We ran r²SCAN+rVV10 and r²SCAN on S4SnSr3 (Pmm2) (remark: signs depend on the cell's orientation) and found that its piezoelectric charge coefficient d15 is 16.1 pC/N, its piezoelectric charge coefficient d24 is -12.1 pC/N, its piezoelectric charge coefficient d31 is -2.4 pC/N, its piezoelectric charge coefficient d32 is -1.6 pC/N and its piezoelectric charge coefficient d33 is 7.4 pC/N.

We ran r²SCAN on Hf3O8Si (P-43m) (remark: signs depend on the cell's orientation) and found that its piezoelectric charge coefficient d14 is -17.9 pC/N.

When SSe4Zn5 (P3m1) is calculated with r²SCAN (remark: signs depend on the cell's orientation), the piezoelectric charge coefficient d15 is 2.0 pC/N, the piezoelectric charge coefficient d22 is -0.6 pC/N, the piezoelectric charge coefficient d31 is 0.6 pC/N and the piezoelectric charge coefficient d33 is -0.8 pC/N.

When zinc-blende GeSi is calculated with r²SCAN (remark: signs depend on the cell's orientation), the piezoelectric charge coefficient d14 is 0.5 pC/N.

We ran r²SCAN on Ca2YSbO6 (Pc) (remark: signs depend on the cell's orientation) and found that its piezoelectric charge coefficient d31 is -5.0 pC/N, its piezoelectric charge coefficient d32 is -3.1 pC/N, its piezoelectric charge coefficient d33 is 4.2 pC/N and its piezoelectric charge coefficient d35 is -14.8 pC/N.

When GeInS4Y (P21) is calculated with r²SCAN+rVV10 and r²SCAN (remark: signs depend on the cell's orientation), the piezoelectric charge coefficient d34 is 1.9 pC/N and the piezoelectric charge coefficient d36 is -8.5 pC/N.

We ran r²SCAN on Ga3Ge2O14SbSr3 (P321) (remark: signs depend on the cell's orientation) and found that its piezoelectric charge coefficient d11 is -4.9 pC/N and its piezoelectric charge coefficient d14 is -0.7 pC/N.

We ran r²SCAN+rVV10 and r²SCAN on AgCu2NbSe4 (P-42m) (remark: signs depend on the cell's orientation) and found that its piezoelectric charge coefficient d14 is -6.2 pC/N and its piezoelectric charge coefficient d36 is -5.1 pC/N.